Simulation summary

According to r2SCAN, Mn2Fe2Ni2GaAl (space group P-4m2) has a reflectance (450 nm) of 52 %, a reflectance (550 nm) of 51 %, a reflectance (633 nm) of 53 % and a reflectance (650 nm) of 54 %.
At the r2SCAN level, Pd8Al (space group I4/mmm) shows a reflectance (450 nm) of 62 %, a reflectance (550 nm) of 67 %, a reflectance (633 nm) of 70 % and a reflectance (650 nm) of 71 %.
At the r2SCAN level, La2Ni4ZnSn3 (space group P-4m2) shows a reflectance (450 nm) of 43 %, a reflectance (550 nm) of 45 %, a reflectance (633 nm) of 52 % and a reflectance (650 nm) of 53 %.
According to r2SCAN+rVV10, NiMnSe2 (space group P4/mmm) has a reflectance (450 nm) of 33 %, a reflectance (550 nm) of 43 %, a reflectance (633 nm) of 45 % and a reflectance (650 nm) of 44 %.
At the r2SCAN level, TiNiZn (space group P-62m) shows a reflectance (450 nm) of 57 %, a reflectance (550 nm) of 59 %, a reflectance (633 nm) of 59 % and a reflectance (650 nm) of 59 %.
At the r2SCAN level, V2SnC (space group R-3m) shows a reflectance (450 nm) of 50 %, a reflectance (550 nm) of 48 %, a reflectance (633 nm) of 52 % and a reflectance (650 nm) of 52 %.
At the r2SCAN level, Ta2Ga3Al4 (space group C2/m) shows a reflectance (450 nm) of 56 %, a reflectance (550 nm) of 54 %, a reflectance (633 nm) of 54 % and a reflectance (650 nm) of 55 %.
At the r2SCAN level, Mg2Pd9Ag (space group P4/mmm) shows a reflectance (450 nm) of 61 %, a reflectance (550 nm) of 60 %, a reflectance (633 nm) of 64 % and a reflectance (650 nm) of 65 %.